Simulation summary

With r2SCAN with HSE06 band edges, we obtain for a C vacancy in LiC$_{2}$O$_{2}$ (C2/m, no. 12) (crystallographic site 4i, (x, y, z) = (0.36, 0, 0.33)) (remark: further charges may be stable) a free-to-bound emission linewidth at 300 K (hole capture in charge state -1) of 0.87 eV.

Calculations on H vacancy in Ca2Mg(PO4)2·2H2O (P-1) (site 2i at 0.08 0.17 0.68) with r2SCAN with HSE06 band edges yield a PL FWHM (300 K, electron capture, initial charge 0) of 0.97 eV.

With DD-RSH-CAM, we obtain for an O vacancy in scheelite-type calcium molybdate (I4$_{1}$/a, no. 88) (remark: further charges may be stable) a PL FWHM (300 K, electron capture, initial charge +2) of 0.82 eV.

Calculations on an O substitutional on F in SnF$_{4}$ (tin tetrafluoride) (I4/mmm, no. 139) (4c lattice site at (0, 0.5, 0) in reduced coordinates) with r2SCAN+rVV10 with HSE06 band edges (remark: further charges may be stable) yield a free-to-bound emission linewidth at 300 K (hole capture in charge state -1) of 0.75 eV.

With r2SCAN with HSE06 band edges, we obtain for a F substitutional on O in Na$_{2}$KP$_{3}$O$_{9}$ (P-1, no. 2) (crystallographic site 2i, (x, y, z) = (0.39, 0.11, 0.23)) a free-to-bound emission linewidth at 300 K (hole capture in charge state -1) of 0.90 eV.

With r2SCAN with HSE06 band edges, we obtain for a Sb substitutional on Te in Ca$_{3}$TeO$_{6}$ (calcium orthotellurate) (P2$_{1}$/c, no. 14) (remark: further charges may be stable) a PL FWHM (300 K, electron capture, initial charge 0) of 0.68 eV.

Calculations on an As substitutional on P in 2-manganese tetraphosphide (crystallographic site 2i, (x, y, z) = (0.3, 0.65, 0.42)) with r2SCAN with HSE06 band edges yield a free-to-bound emission linewidth at 300 K (hole capture in charge state -1) of 0.36 eV.

With r2SCAN with HSE06 band edges, we obtain for S on Zn's site in 6H-ZnS (P63mc) (site 2a at 0 0 0) a free-to-bound emission linewidth at 300 K (hole capture in charge state -1) of 0.55 eV.

With r2SCAN with HSE06 band edges, we obtain for a Hf interstitial in Hf$_{3}$Y$_{4}$O$_{12}$ (P-1, no. 2) (remark: further charges may be stable) a free-to-bound emission linewidth at 300 K (hole capture in charge state +2) of 0.58 eV.

With r2SCAN with HSE06 band edges, we obtain for a S substitutional on O in boron trioxide-II (position 4a, x/a = 0, y/b = 0.25, z/c = 0.93) a PL FWHM (300 K, electron capture, initial charge +1) of 0.84 eV.

Calculations on Al on Mg's site in Mg2V2O7 (P-1) (site 2i at 0.01 0.29 0.08) with r2SCAN with HSE06 band edges (remark: further charges may be stable) yield a free-to-bound emission linewidth at 300 K (hole capture in charge state 0) of 0.69 eV.

Calculations on an Al substitutional on Sn in MgSnN$_{2}$ (magnesium tin nitride) (I-42d, no. 122) with r2SCAN with HSE06 band edges (remark: further charges may be stable) yield a PL FWHM (300 K, electron capture, initial charge 0) of 0.44 eV.

With r2SCAN with HSE06 band edges, we obtain for an O interstitial in Al$_{2}$O$_{3}$ (aluminum oxide) (Pna2$_{1}$, no. 33) (remark: further charges may be stable) a free-to-bound emission linewidth at 300 K (hole capture in charge state -1) of 0.98 eV.

With r2SCAN with HSE06 band edges, we obtain for a S interstitial in ordered ZnSe$_{0.75}$S$_{0.25}$ (R3m, no. 160) a PL FWHM (300 K, electron capture, initial charge +1) of 0.29 eV.

With r2SCAN with HSE06 band edges, we obtain for a Mg substitutional on Tm in UTm$_{6}$O$_{12}$ (R-3, no. 148) a PL FWHM (300 K, electron capture, initial charge 0) of 0.68 eV.

With r2SCAN with HSE06 band edges, we obtain for a Si substitutional on P in Al$_{2}$Ca$_{5}$P$_{6}$ (Pbam, no. 55) (Wyck. 4h, x/a = 0.01, y/b = 0.41, z/c = 0.5) a free-to-bound emission linewidth at 300 K (hole capture in charge state -1) of 0.27 eV.

Calculations on a N substitutional on S in Y$_{4}$Si$_{2}$O$_{7}$S$_{3}$ (I4$_{1}$/amd, no. 141) (16f site at (0.35, 0, 0)) with r2SCAN with HSE06 band edges yield a PL FWHM (300 K, electron capture, initial charge 0) of 0.57 eV.

Calculations on a Li substitutional on Be in BeMgS$_{2}$ (I-42d, no. 122) with r2SCAN with HSE06 band edges (remark: further charges may be stable) yield a PL FWHM (300 K, electron capture, initial charge 0) of 0.49 eV.

Calculations on the P interstitial in rutile (titania) with r2SCAN with HSE06 band edges (remark: further charges may be stable) yield a free-to-bound emission linewidth at 300 K (hole capture in charge state +4) of 0.61 eV.

Calculations on a C substitutional on N in SrNH (strontium imide) (Pnma, no. 62) with r2SCAN with HSE06 band edges yield a free-to-bound emission linewidth at 300 K (hole capture in charge state -1) of 0.50 eV.

With DD-RSH-CAM, we obtain for Au on Zr's site in monoclinic ZrO2 (P21/c) a free-to-bound emission linewidth at 300 K (hole capture in charge state -2) of 0.76 eV.

Calculations on a Cl substitutional on O in ScO$_{2}$ (scandium dioxide) (C2/m, no. 12) (crystallographic site 4i, (x, y, z) = (0.4, 0, 0.55)) with r2SCAN with HSE06 band edges yield a free-to-bound emission linewidth at 300 K (hole capture in charge state 0) of 0.75 eV.

Calculations on an Ag vacancy in Ag$_{2}$SeO$_{3}$ (silver selenite) (P2$_{1}$/c, no. 14) (Wyckoff position 4e at (0.22, 0.75, 0.1)) with r2SCAN with HSE06 band edges (remark: further charges may be stable) yield a PL FWHM (300 K, electron capture, initial charge 0) of 0.49 eV.

Calculations on a Ni substitutional on Zn in sphalerite zinc telluride with r2SCAN+rVV10 with HSE06 band edges yield a PL FWHM (300 K, electron capture, initial charge 0) of 0.23 eV.